Computed values

| compound | symmetry | functional | result |
|---|---|---|---|
| CsSn2I5 | I4/mcm | r²SCAN+rVV10 | unit cell volume 1297 Å³; number of formula units Z 4 |
| tetragonal AgY4Cd2Mg | I4mm, tetragonal | PBEsol | unit cell volume (Z = 4) 793.5 Å³ |